Simulation summary

According to PBEsol+DMFT, CaCuFeGe₂ (I4̄m2) (remark: not the ground state) has a coefficient of the T-linear term in the electronic heat capacity of 32.320 mJ/(mol K²).
According to PBEsol+DMFT, Ni₃Pt₄Cu (P4/mmm) has a coefficient of the T-linear term in the electronic heat capacity of 52.360 mJ/(mol K²).
According to PBEsol+DMFT, Pd₃In (Pm3̄m) (uniaxially strained by +1.6% along [110]) has a coefficient of the T-linear term in the electronic heat capacity of 4.844 mJ/(mol K²).
According to PBEsol+DMFT, TaRh2 (Cmcm) has a coefficient of the T-linear term in the electronic heat capacity of 5.358 mJ/(mol K²).
At the PBEsol+DMFT level, TiGaAl (P4/nmm) shows a coefficient of the T-linear term in the electronic heat capacity of 5.067 mJ/(mol K²).
According to PBEsol+DMFT, Pd₂CoNiSb₈ (P1̄) ((001)-plane biaxial strain: -0.75%) has a coefficient of the T-linear term in the electronic heat capacity of 13.25 mJ/(mol K²).
According to PBEsol+DMFT, Zr₂MnIr₂NiAl₂ (P4̄m2) has a coefficient of the T-linear term in the electronic heat capacity of 16.720 mJ/(mol K²).
At the PBEsol+DMFT level, A15 V3Pt (Pm-3n) (-3% uniaxial strain along [111]) shows a coefficient of the T-linear term in the electronic heat capacity of 19.560 mJ/(mol K²).